DFT results

La₂Co₄MgZn (space group Amm2, no. 38) | PET-OMat-S (machine-learned potential) | unit cell volume 317.9 Å³ | number of formula units Z 2
SrZn₂AlSi (space group C2, no. 5) | AM05 | unit cell volume (Z = 2) 190.9 Å³
Be₂Zn₃CdSe₂Te₄ (space group C2, no. 5) | r2SCAN | cell volume (24 atoms) 612.4 Å³ | volume per atom 25.52 Å³
Mg2SSe (space group P-4m2) | PET-OMAD-S (machine-learned potential) | volume of the unit cell 98.23 Å³ | number of atoms in the cell 4
spodumene (LiAlSi₂O₆) | HSE06 | conventional cell volume (40 atoms) 390.4 Å³
CaLaPtGe (space group Amm2, no. 38) | r2SCAN | unit-cell volume (8 atoms) 202.6 Å³
Sc₁₃Ag₂ (space group P-1, no. 2) | r2SCAN | volume of the conventional unit cell 354.6 Å³ | number of formula units Z 1
Se₂S (space group P1, no. 1) | optB88-vdW | volume of the conventional unit cell 77.31 Å³ | number of formula units Z 1 | volume per atom 25.77 Å³
Mg₆Co₄ZnCdSi₄ (space group Cm, no. 8) | SevenNet-l3i5 (machine-learned potential) | volume of the conventional unit cell 490.0 Å³ | number of atoms in the cell 32
BaAl₂O₄ (space group P-31m, no. 162) | r2SCAN | volume of the unit cell 202.7 Å³ | number of atoms in the cell 14 | volume per atom 14.48 Å³
tetragonal KHF₂ | SCAN | unit cell volume 207.9 Å³ | number of atoms in the cell 16
Pd₃Au₄ (space group Immm, no. 71) | r2SCAN | unit-cell volume 229.1 Å³ | number of atoms in the cell 14
CsHgGaF₆ (space group P312, no. 149) | HSE06 | unit cell volume 181.7 Å³ | number of formula units Z 1
C₂₀H₂₀Cl₂N₄PtS₄ (space group P-1, no. 2) | r2SCAN+rVV10 | unit-cell volume (51 atoms) 594.1 Å³
Sr₂Zn₃CdGe₂Si₂ (space group C2, no. 5) | PET-OMAD-S (machine-learned potential) | volume of the conventional unit cell 398.8 Å³ | number of atoms in the cell 20 | volume per atom 19.94 Å³
Mg₂ZnS₂Te (space group P3m1, no. 156) | r2SCAN | cell volume (Z = 1) 118.6 Å³
orthorhombic Cu₂GeSe₃ | HSE06 | unit cell volume (Z = 2) 262.3 Å³ | volume per atom 21.86 Å³
Ge5SiP6 (space group Cm) | PBE+D3(BJ) | unit cell volume (Z = 2) 470.6 Å³ | volume per atom 19.61 Å³
LiTlCuF6 (space group C2/c) | r2SCAN+U | cell volume V (Z = 4) 432.7 Å³
LaPtSi₃ (space group I4mm, no. 107) | HSE06 | cell volume V (Z = 2) 181.9 Å³
Cr₆AlP (space group Pm-3, no. 200) | vdW-DF-cx | conventional cell volume 90.97 Å³ | number of formula units Z 1 | volume per atom 11.37 Å³
Ag₄CdHgSi₂Se₂Te₆ (space group Cm, no. 8) | MACE-MPA-0+D3(BJ) (machine-learned potential) | cell volume V (32 atoms) 945.5 Å³
NbRuNiCu (space group P-1) | r2SCAN | volume of the conventional unit cell (Z = 1) 52.81 Å³ | volume per atom 13.20 Å³
δ-Al(OH)₃ | r2SCAN | unit cell volume (Z = 4) 187.3 Å³ | volume per atom 6.690 Å³
2H-SiC (space group P63mc) | GFN1-xTB (tight binding) | cell volume V 45.27 Å³ | number of formula units Z 2 | volume per atom 11.32 Å³
ZrMnGe (space group I4/mmm) | BEEF-vdW | cell volume (12 atoms) 198.8 Å³
Cs2AuBr (space group P4/mmm) | HSE06 | cell volume V (Z = 1) 167.7 Å³ | volume per atom 41.93 Å³
OsSbS (space group P2₁/c, no. 14) | PBEsol | unit cell volume (12 atoms) 220.3 Å³
CuZrN₂ (space group R-3m, no. 166) | PBE | unit cell volume (hexagonal axes) 134.1 Å³ | number of formula units Z 3
BaV₂O₆ (space group C2/m, no. 12) | r2SCAN+rVV10 | unit cell volume (18 atoms) 227.0 Å³
ZrPd₅ (space group Cmmm, no. 65) | EAM (force field) | cell volume V 195.3 Å³ | number of atoms in the cell 12
GeBiSbTe4 (space group R3m) | LDA | volume of the unit cell (hexagonal axes, Z = 3) 640.4 Å³ | volume per atom 30.49 Å³